Calculated properties

Calculations on Ta4V2C3S3 (C2/c) with DFT (r2SCAN) yield a number of 3p electrons per sulfur atom in filled states of 4.6 and an occupied S 3p band center relative to the Fermi level of -5.87 eV.
With r2SCAN+rVV10, we obtain for Bi₂Te (I4₁/amd, tetragonal) a number of 5p electrons per tellurium atom in filled states of 4.4 and an occupied Te 5p band center relative to the Fermi level of -2.45 eV.
With DFT (r2SCAN), we obtain for LaGd(PO₄)₂ (I-4m2, tetragonal) a number of 5d electrons per lanthanum atom in filled states of 1.1, a centre of gravity of the occupied La 5d states with respect to the top of the valence band of -3.21 eV, a number of 4f electrons per lanthanum atom in filled states of 0.2, a centre of gravity of the occupied La 4f states with respect to the top of the valence band of -2.00 eV, a number of 5d electrons per gadolinium atom in filled states of 1.1 and a centre of gravity of the occupied Gd 5d states with respect to the top of the valence band of -3.16 eV.
Calculations on Pd2PtAg9 (P4/mmm) with DFT (r2SCAN) yield a number of 4d electrons per palladium atom in filled states of 9.6, an occupied Pd 4d band center relative to the Fermi level of -1.99 eV, a number of 5d electrons per platinum atom in filled states of 9.4, an occupied Pt 5d band center relative to the Fermi level of -2.10 eV, a number of 4d electrons per silver atom in filled states of 9.9 and an occupied Ag 4d band center relative to the Fermi level of -4.46 eV.
With DFT (r2SCAN), we obtain for KZrF₅·H₂O (P2₁/c, monoclinic) a number of 3p electrons per potassium atom in filled states of 6.0, a centre of gravity of the occupied K 3p states with respect to the top of the valence band of -9.15 eV, a number of 4d electrons per zirconium atom in filled states of 1.5, a centre of gravity of the occupied Zr 4d states with respect to the top of the valence band of -2.84 eV, a number of 2p electrons per oxygen atom in filled states of 5.0 and a centre of gravity of the occupied O 2p states with respect to the top of the valence band of -2.75 eV.
Calculations on HgBeO₂ (I-42d, tetragonal) with DFT (r2SCAN) yield a number of 5d electrons per mercury atom in filled states of 9.9, a centre of gravity of the occupied Hg 5d states with respect to the top of the valence band of -5.44 eV, a number of 2p electrons per oxygen atom in filled states of 5.0 and a centre of gravity of the occupied O 2p states with respect to the top of the valence band of -2.62 eV.
With DFT (r2SCAN), we obtain for ScIrH₃ (Cmcm, orthorhombic) a number of 3d electrons per scandium atom in filled states of 1.8, an occupied Sc 3d band center relative to the Fermi level of -3.87 eV, a number of 5d electrons per iridium atom in filled states of 8.0, an occupied Ir 5d band center relative to the Fermi level of -3.79 eV, a number of 1s electrons per hydrogen atom in filled states of 1.2 and an occupied H 1s band center relative to the Fermi level of -6.90 eV.
With DFT (r2SCAN), we obtain for Rb2HgAcF8 (P-1) a number of 5f electrons per actinium atom in filled states of 0.4, a centre of gravity of the occupied Ac 5f states with respect to the top of the valence band of -1.47 eV, a number of 2p electrons per fluorine atom in filled states of 5.6 and a centre of gravity of the occupied F 2p states with respect to the top of the valence band of -1.56 eV.
With DFT (r2SCAN), we obtain for Ca2PdPt3As4 (P-4m2) a number of 4d electrons per palladium atom in filled states of 9.3, an occupied Pd 4d band center relative to the Fermi level of -3.19 eV, a number of 5d electrons per platinum atom in filled states of 9.0, an occupied Pt 5d band center relative to the Fermi level of -3.84 eV, a number of 4s electrons per arsenic atom in filled states of 1.7 and an occupied As 4s band center relative to the Fermi level of -11.59 eV.
Calculations on C₂₄H₂₄Cu₂N₆O₁₂ (P-1, triclinic) with r2SCAN+rVV10 yield a number of 2p electrons per nitrogen atom in filled states of 2.9, a centre of gravity of the occupied N 2p states with respect to the top of the valence band of -5.69 eV, a number of 1s electrons per hydrogen atom in filled states of 0.6, a centre of gravity of the occupied H 1s states with respect to the top of the valence band of -6.12 eV, a number of 3d electrons per copper atom in filled states of 9.2 and a centre of gravity of the occupied Cu 3d states with respect to the top of the valence band of -1.96 eV.
With DFT (r2SCAN), we obtain for Pd₃Au₂Zn₂ (R-3m, rhombohedral) a number of 4d electrons per palladium atom in filled states of 9.6, an occupied Pd 4d band center relative to the Fermi level of -2.90 eV, a number of 5d electrons per gold atom in filled states of 9.8, an occupied Au 5d band center relative to the Fermi level of -4.13 eV, a number of 3d electrons per zinc atom in filled states of 10 and an occupied Zn 3d band center relative to the Fermi level of -7.30 eV.
Calculations on La₂CuZn₅ (Cmcm, orthorhombic) with DFT (r2SCAN) yield a number of 5d electrons per lanthanum atom in filled states of 2.8, an occupied La 5d band center relative to the Fermi level of -1.97 eV, a number of 4f electrons per lanthanum atom in filled states of 0.2, an occupied La 4f band center relative to the Fermi level of -1.33 eV, a number of 3d electrons per copper atom in filled states of 9.7 and an occupied Cu 3d band center relative to the Fermi level of -3.00 eV.